DFT results

compound & space group & method & minimum Cu–Sn interatomic distance [Å] & minimum Pt–Sn interatomic distance [Å] & minimum Ba–Pt interatomic distance [Å] \\
\hline
Sn4CuPt3Ba2 & P-4m2, No. 115 & r²SCAN & 2.70 & 2.70 & 3.52 \\